* Fe2IrPd2Pt2 [C2/m]: DFT (r2SCAN) electronic density of states at the Fermi level N(EF) 0.65 per eV per atom
* Nb2 Pd5 Pt5 [C2/m, No. 12]: DFT (r2SCAN) electronic density of states at the Fermi level N(EF) 0.49 per eV per atom
* Ba2 In1 Ir1 N1 [P4/mmm, No. 123]: r2SCAN+rVV10 electronic density of states at the Fermi level N(EF) 0.47 per eV per atom
* Ca3 Ni2 Sn3 [Cmcm, No. 63]: DFT (r2SCAN) electronic density of states at the Fermi level N(EF) 0.68 per eV per atom
* Hf3Fe8Ga [R3m]: DFT (r2SCAN) electronic density of states at the Fermi level N(EF) 0.52 per eV per atom
* Gd2RhAl3 [P63/mmc]: DFT (r2SCAN) electronic density of states at the Fermi level N(EF) 0.37 per eV per atom
* Ir2 La8 Ru3 [C2/m, No. 12]: DFT (r2SCAN) electronic density of states at the Fermi level N(EF) 0.34 per eV per atom
* Ag1 Ru2 Sc8 [Imm2, No. 44]: DFT (r2SCAN) electronic density of states at the Fermi level N(EF) 0.80 per eV per atom
* La2ZnAl7 [P4mm]: DFT (r2SCAN) electronic density of states at the Fermi level N(EF) 0.47 per eV per atom
* La2 Mg1 Sn2 [P4/mbm, No. 127]: DFT (r2SCAN) electronic density of states at the Fermi level N(EF) 0.43 per eV per atom
* MgZr2In2 [P4/mbm]: DFT (r2SCAN) electronic density of states at the Fermi level N(EF) 0.43 per eV per atom
* Al1 La1 Pt1 [P6̄2m, No. 189]: DFT (r2SCAN) electronic density of states at the Fermi level N(EF) 0.65 per eV per atom
* Cu1 Mg3 Pt1 Y3 Zn1 [P6̄, No. 174]: DFT (r2SCAN) electronic density of states at the Fermi level N(EF) 0.78 per eV per atom
* Ge7 Rh2 Y3 [Cmmm, No. 65]: DFT (r2SCAN) electronic density of states at the Fermi level N(EF) 0.45 per eV per atom
* Cu3FeS8 [R-3]: DFT (r2SCAN) electronic density of states at the Fermi level N(EF) 0.36 per eV per atom
* C1 Se2 Te1 Y4 [P2/m, No. 10]: DFT (r2SCAN) electronic density of states at the Fermi level N(EF) 0.33 per eV per atom
* Fe2 V3 [P4/mmm, No. 123]: DFT (r2SCAN) electronic density of states at the Fermi level N(EF) 0.79 per eV per atom
* Sc7Cu2Te2 [Imm2]: DFT (r2SCAN) electronic density of states at the Fermi level N(EF) 0.76 per eV per atom
* Ba1 Ga1 O6 Te1 [P3̄1c, No. 163]: DFT (r2SCAN) electronic density of states at the Fermi level N(EF) 0.69 per eV per atom
* Ta2VW5 [I4/mmm]: DFT (r2SCAN) electronic density of states at the Fermi level N(EF) 0.47 per eV per atom
* Ti3Se3S [P63/m]: DFT (r2SCAN) electronic density of states at the Fermi level N(EF) 0.29 per eV per atom
* Ni2RhAu [P4/mmm]: DFT (r2SCAN) electronic density of states at the Fermi level N(EF) 0.78 per eV per atom
* Al3 V4 [I4/mmm, No. 139]: DFT (r2SCAN) electronic density of states at the Fermi level N(EF) 0.50 per eV per atom
* Ca1 La2 Y4 [R3̄m, No. 166]: DFT (r2SCAN) electronic density of states at the Fermi level N(EF) 0.85 per eV per atom